DFT results

Within r2SCAN+rVV10 with HSE06 band edges, interstitial H in AgMgGaSe3 (space group Cm) is found to have a transition level above valence band (+1/-1) of 0.95 eV and a transition level below conduction band (+1/-1) of 0.35 eV. Mo2Ni6Ir (space group Fmmm) was studied in r²SCAN, where its plasma frequency equals 4.72 eV, its rms Fermi velocity equals 3.23 ×10⁵ m/s, its resistivity times mean free path equals 8.05 ×10⁻¹⁶ Ω m², its lowest plasma frequency equals 4.27 eV, its highest plasma frequency equals 4.97 eV and its resistivity times mean free path along best axis equals 7.13 ×10⁻¹⁶ Ω m². Within optB88-vdW, Al5PAs4 (space group Imm2) (remark: doubtful) is found to have a mean electron mass of 0.39 electron masses. CuHfZrS4 (space group Imma) was studied in r²SCAN, where its permittivity at 633 nm (ε1) equals 12 and its permittivity at 633 nm (ε2) equals 9.3. Within r2SCAN+rVV10, the Hg4TeS3(230) surface (space group Pmn21) is found to have a surface energy of 0.26 J/m². Within r2SCAN+rVV10, the (100) surface of CdZn3Te4 (space group P-43m) (ending in half a plane of Zn over 2 Te) is found to have a surface energy of 0.50 J/m². Within r2SCAN+rVV10, C13H16F3NO (space group P-1) is found to have a gap slope with pressure of -165 meV/GPa, a calculated gap slope with log volume of 1.43 eV, a calculated least direct gap slope with log volume of 1.43 eV and a hydrostatic bulk modulus of 8.7 GPa. Within GGA-PBEsol, BaCaMn4As4 (space group Pm) (under biaxial strain of +2% in the (001) plane) is found to have a volume of 19.4 Å³ per atom. Within HSE, InGaAl4N6 (space group Cm) is found to have a calculated smallest direct gap of 3.628 eV. Within r²SCAN, TiSn2O6 (space group P42/mnm) is found to have a mean on site force constant (Ti) of 291 N/m, a mean on site force constant (Sn) of 410 N/m and a mean on site force constant (O) of 225 N/m. Within GLLB-SC, PtHgF6 (space group R-3) (-1.6% axial strain in the [0001] direction) is found to have a calculated band gap of 3.26 eV. Bi substituting for Te (site 3 of 3) in Hf2Nb2S5Te3 (space group Pm) (1 of 6 replaced) was studied in MGGAC (remark: doubtful: the average over energy may be far from the value at the Fermi level itself, and can even change the other way), where its density of states within about 0.4 eV of the Fermi level equals 0.463 states/eV per atom. C17H19IN2O (space group P-1) was studied in HSE, where its calculated least direct gap equals 3.02 eV, its calculated band gap with spin-orbit coupling equals 2.99 eV and its calculated least direct gap with spin-orbit coupling equals 3.02 eV. Y2FeIr3P4 (space group P-4m2) was studied in r²SCAN, where its volume equals 16.0 Å³ per atom. Ti2Ir3Al (space group Cmmm) was studied in r²SCAN, where its mean Bader basin volume (Ti) equals 8.7 Å³, its mean Bader basin volume (Ir) equals 21.6 Å³ and its mean Bader basin volume (Al) equals 4.9 Å³. a-Si0.6Ge0.4O2 deposited on GaN was studied in dielectric-dependent PBE0 (remark: a learned potential made the glass), where its calculated insulator gap equals 8.542 eV. Within r²SCAN, Tl2SnFCl5 (space group I4mm) is found to have a volume of 26.8 Å³ per atom. actinium sulfide (space group R-3c) was studied in HSE, where its calculated least direct gap equals 4.05 eV and its calculated band gap with spin-orbit coupling equals 3.94 eV. Within r2SCAN+U, FeSc2TiO6 (space group P1) is found to have an elastic constant (C24) of 1.2 GPa, an elastic constant (C25) of 2.4 GPa, an elastic constant (C26) of -5.2 GPa, an elastic constant (C34) of -2.5 GPa, an elastic constant (C35) of 6.9 GPa and an elastic constant (C36) of -2.0 GPa. As substituting for Ge in PdGeO4 (space group C2/m) was studied in HSE (remark: further charges may be stable), where its transition level above valence band (+1/0) equals 2.17 eV and its transition level below conduction band (+1/0) equals 0.94 eV. Within r²SCAN, Na2Hg2IrO6 (space group C2/m) is found to have a mean Bader basin volume (Na) of 8.1 Å³, a mean Bader basin volume (Hg) of 23.6 Å³, a mean Bader basin volume (Ir) of 10.8 Å³ and a mean Bader basin volume (O) of 15.1 Å³. Within r²SCAN, EuPtSn2Si (space group I4mm) is found to have a lowest optical phonon at the zone centre (negative if imaginary) of 66.20 cm⁻¹. Within r²SCAN, Hf2NbWC4 (space group Pmmn) is found to have a volume of 11.5 Å³ per atom. The (131) surface of Ti6N5 (space group C2/m) was studied in r²SCAN, where its work function equals 2.88 eV.